Calculated properties

| compound | symmetry | functional | result |
|---|---|---|---|
| Hf2ZrPd4As4 | Pm | r²SCAN | shortest Pd–As bond length 2.47 Å; shortest Hf–As bond length 2.63 Å; shortest Zr–As bond length 2.77 Å |
| red-phase NaCoPO4 | P21/c | r²SCAN+U | shortest P–O bond length 1.52 Å; shortest Co–O bond length 1.97 Å; shortest Na–O bond length 2.34 Å |
| Ca2AlVO5 | Cm | r²SCAN+U | shortest Al–O bond length 1.74 Å; shortest V–O bond length 1.94 Å; shortest Ca–O bond length 2.29 Å |
| Mn6O7F5 | P1 | r²SCAN+U | shortest Mn–O bond length 1.83 Å; shortest Mn–F bond length 1.93 Å |